Computed values

We ran r²SCAN on Zn3O2 in C2221, orthorhombic and found that its unit cell volume (Z = 24) is 1512 Å³.

When Cs3Ce2YS6 in C2/m, monoclinic is calculated with r2SCAN+rVV10, the conventional cell volume is 732.7 Å³, the number of formula units Z is 2 and the volume per atom is 30.53 Å³.

We ran SevenNet-l3i5 (machine-learned potential) on BeAuVO4 in I-4, tetragonal and found that its conventional cell volume is 189.2 Å³, its number of formula units Z is 2 and its volume per atom is 13.51 Å³.

When NaAgCd2In2S6 in Pm, monoclinic is calculated with r²SCAN, the unit cell volume (Z = 1) is 307.2 Å³.